Calculated properties

r2SCAN+U gives CaVSi2O6 (C2/c) a formation energy of -3.07 eV/atom.
r2SCAN+rVV10 predicts that AgGe3Te4 (#6) has a formation energy of -0.04 eV/atom.